Pr2PdGa12 (space group P4/nbm, #125) / DFT-r2SCAN / smallest gallium–gallium separation d_min: 2.46 angstrom / dNN(Pd–Ga): 2.55 angstrom / dNN(Pr–Ga): 3.20 angstrom
Ca2MgSe2F2 (space group R-3m) / DFT-HSE06 / theoretical minimum direct band gap: 3.75 eV / theoretical band gap with SOC: 3.62 eV